First-principles data

Compound  Symmetry  Case  Functional  Result
PtLaSi3  I4mm, #107  -  PBEsol, harmonic  PBEsol first phonon gap edge ratio (upper/lower, 1 if gapless) 1.05; ZPE (PBEsol) 39.4 meV/atom; vibrational entropy at 298 K (PBEsol) 148.0 J/(mol K)
InCdPt2La  I-4m2, #119  element: La  PBEsol, harmonic  PBEsol first phonon gap edge ratio (upper/lower, 1 if gapless) 1; ZPE (PBEsol) 18.3 meV/atom; vibrational entropy at 298 K (PBEsol) 233.0 J/(mol K); average La vibrational frequency (PBEsol) 81 cm^-1; La-sublattice mean force constant with the PBEsol functional 57 N/m; La RMS thermal displacement per Cartesian direction at 0 K from PBEsol 0.0401 Å
PbZrO3  R3c  -  PBEsol, harmonic  PBEsol first phonon gap edge ratio (upper/lower, 1 if gapless) 1.09; ZPE (PBEsol) 50.1 meV/atom; vibrational entropy at 298 K (PBEsol) 138.5 J/(mol K)
CuScLi2Sb2  P3m1, #156  element: Sb  PBEsol, harmonic  PBEsol first phonon gap edge ratio (upper/lower, 1 if gapless) 1.16; ZPE (PBEsol) 36.7 meV/atom; vibrational entropy at 298 K (PBEsol) 192.0 J/(mol K); average Sb vibrational frequency (PBEsol) 116 cm^-1; Sb-sublattice mean force constant with the PBEsol functional 119 N/m; Sb RMS thermal displacement per Cartesian direction at 0 K from PBEsol 0.0382 Å